Simulation summary

* Ca-Mg-Pt compound Ca₈Mg₂Pt (space group C2/m, No. 12): r2SCAN Bader partial charge averaged over Ca sites 1.11 e, Bader partial charge averaged over Mg sites -2.68 e, Bader partial charge averaged over Pt sites -3.53 e
* ScBiO4 (space group Cmmm): SCAN cell volume per atom 13 Å³/atom
* Na₃MoO₄F (space group Pnma, No. 62): HSE06 calculated band gap 6.2 eV
* Ga₃AlP₃As (space group Pm, No. 6): r2SCAN ΔHf -0.5 eV per atom
* Si₀.₆₂Ba₀.₃₈Ox glass: r2SCAN+rVV10 (remark: a learned potential made the glass) ρ 3.837 g cm⁻³, elastic modulus (E) 60.418 GPa, average cation coordination number 5.405, bond length (mean) 2.267 Å, ΔEf -3.150 eV per atom
* Li-Rh-In compound Li₂RhIn (space group F4̄3m, No. 216): r2SCAN slope of ω(P) for the highest-energy phonon 6.0 cm-1/GPa, Grüneisen parameter of the highest-frequency mode 1.22, minimum phonon Gruneisen parameter with a low-frequency cutoff of 50 cm-1 1.22, K 78 GPa
* CdAl₄As₄Se (space group R3m, No. 160), F-for-Se substitution (F_{Se}): r2SCAN with HSE06 band edges (remark: further charges may be stable) ε(−/+) − Ev 1.08 eV, Ec − ε(−/+) 1.16 eV
* K₂Ag₂TeSe₄ (space group C2/m, No. 12): r2SCAN+rVV10 reflectance dip wavelength 410 nm, reflectance at the local minimum of the reflection spectrum 37 %
* lithium rhenium nitride (Li₅ReN₄) (space group Pmmn, No. 59), electrons in the conduction band: HSE06 + spin-orbit coupling absolute Seebeck coefficient S(T = 900 K) at doping level N = 1e+18 cm⁻³ -747 μV/K, absolute Seebeck coefficient S(T = 900 K) at doping level N = 1e+19 cm⁻³ -549 μV/K, absolute Seebeck coefficient S(T = 900 K) at doping level N = 1e+20 cm⁻³ -353 μV/K, absolute Seebeck coefficient S(T = 900 K) at doping level N = 1e+21 cm⁻³ -173 μV/K
* gallium tin carbide (Ga₄SnC₄) (space group P6₃mc, No. 186), (101̄1) surface: r2SCAN (remark: may be polar) specific surface energy 1.5 J/m2
* LiMnP₂O₇ (space group C2, No. 5): r2SCAN+U shifted to the HSE06 gap principal refractive index at 589 nm (23° from a) 1.66, index of refraction for b-polarized light (589 nm) 1.87, principal refractive index at 589 nm (axis inclined 40° to c) 1.88
* Pt3Ga2As (space group Cmcm): r2SCAN DOS(EF) (with SOC) 0.40 per eV per atom